First-principles data

According to r2SCAN, Nb2Ni (space group P42/mnm, no. 136) has a r²SCAN fraction of the positive part of CTE(300 K) compensated by modes with γi < 0 of 0.00 %, an orientationally averaged coefficient of linear thermal expansion αL at room temperature from fully quasiharmonic r²SCAN calculations of 7.6 ×10⁻⁶ K⁻¹ and a thermal mismatch stress per kelvin on silicon (r2SCAN thermal expansion) of 1.56 MPa/K. At the r2SCAN level, Sr2PtAuN (space group P4/mmm, no. 123) shows a real part ε1 of the complex permittivity for 633 nm light of -1.9 and an ε2 at 633 nm of 4.2. At the r2SCAN level, ZnO (space group P63mc) shows an ω_max of 563 cm-1, a phonon band center of 319 cm-1, a Debye temp. (from avg. phonon frequency) of 611 K, a widest phononic band gap of 122 cm-1, a zero-point vibrational energy of 59.3 meV per atom and a cv at 298 K of 0.489 J/(g K). When ZnO (wurtzite, P63mc) is measured, the Debye temperature is 416 K (extrapolated to 0 K). According to r²SCAN+rVV10, W(110) in contact with Y2SiO5(−111) (remark: this method failed a lab check: a work of adhesion's change between two substrates) has a reversible work per unit area to separate the interface into two free surfaces of 1.42 J/m2, a W_adh (upper limit 2 × metal surface energy) of 1.42 J/m2 and a Young's contact angle of 130 deg.